Computed values

LaAu4Ge (Cmcm); r²SCAN; energy above the hull (EAH) 96 meV per atom; E_coh per atom 4.04 eV/atom; total DOS at the Fermi energy 0.31 per eV per atom; γ_bare 4.44 mJ/(mol K²); crystal density 13.36 g/cm^3; E_form (SOC) -0.463 eV/atom
MoNiB2 (P21/m); r²SCAN; energy above the hull (EAH) 52 meV per atom; E_coh per atom 6.03 eV/atom; total DOS at the Fermi energy 0.25 per eV per atom; γ_bare 2.36 mJ/(mol K²); crystal density 7.98 g/cm^3